DFT results

Q: What does AM05 give for Al<sub>3</sub>Pt<sub>2</sub> [P-3m1]?
A: The unit cell volume is 79.16 Å³ and the number of formula units Z is 1.

Q: What does PBEsol give for PbBaTe<sub>2</sub> [R3m]?
A: The unit cell volume (hexagonal axes) is 451.3 Å³, the number of atoms in the cell is 12 and the volume per atom is 37.61 Å³.

Task: estimate the r2SCAN+rVV10 result for PdNdI [P-3m1].
Answer: unit cell volume (Z = 2) 186.8 Å³ and volume per atom 31.13 Å³

Task: estimate the MACE-MPA-0 (machine-learned potential) result for MnFeNi6 [Fm-3m].
Answer: unit cell volume (32 atoms) 360.7 Å³

Task: estimate the PBEsol result for LiAlGe [P4/nmm].
Answer: unit cell volume (Z = 2) 107.6 Å³

Q: What does PBEsol give for Al<sub>2</sub>Ga<sub>2</sub>N<sub>3</sub>P [R3m]?
A: The unit cell volume (hexagonal axes) is 306.5 Å³ and the number of atoms in the cell is 24.

Q: What does r2SCAN give for Ti5In4Ga [P4/mmm]?
A: The unit cell volume (10 atoms) is 182.6 Å³.

Task: estimate the PBE result for Ga<sub>2</sub>AlIn<sub>3</sub>N<sub>6</sub> [C2/m].
Answer: unit cell volume (24 atoms) 267.7 Å³